1. SnTe in Pnma, Sb on Te's site, in the growth that favours it most: r2SCAN+rVV10 with HSE06 band edges formation energy ΔEf with the Fermi level at the center of the bandgap 0.39 eV
2. BaMg5Bi4 intermetallic in P-3m1, no. 164, substitutional potassium on the barium site, under the most favorable growth conditions for the defect: r2SCAN+rVV10 with HSE06 band edges formation energy ΔEf with the Fermi level at the center of the bandgap -0.01 eV
3. CdAlAsSe in R3m, Li on Cd's site, in the growth that favours it most: r2SCAN+rVV10 with HSE06 band edges (remark: further charges may be stable) formation energy ΔEf with the Fermi level at the center of the bandgap 0.52 eV
4. SrCa2P2 in P-3m1, La on Ca's site, in the growth that favours it most: r2SCAN+rVV10 with HSE06 band edges (remark: further charges may be stable) formation energy ΔEf with the Fermi level at the center of the bandgap 0.08 eV
5. RbLiHfS3 in Cmcm, interstitial H, in the growth that favours it most: r2SCAN with HSE06 band edges formation energy ΔEf with the Fermi level at the center of the bandgap 1.15 eV
6. barium yttrium copper selenide (BaYCuSe3) in Cmcm, no. 63, yttrium-on-copper antisite defect, under the most favorable growth conditions for the defect: r2SCAN+rVV10 with HSE06 band edges (remark: further charges may be stable) formation energy ΔEf with the Fermi level at the center of the bandgap 2.62 eV
7. strontium bismuth oxide (Sr2Bi2O7) in Imma, no. 74, strontium-site vacancy, Wyckoff position 4c at (0.25, 0.25, 0.25), chemical potentials set by the host's decomposition phases: r2SCAN with HSE06 band edges formation energy ΔEf with the Fermi level at the center of the bandgap 3.54 eV
8. W7MoSe16 in P-6m2, F on Se's site, site 6n at 0.5 0.5 0.37, in the growth that favours it most: r2SCAN+rVV10 with HSE06 band edges formation energy ΔEf with the Fermi level at the center of the bandgap 1.75 eV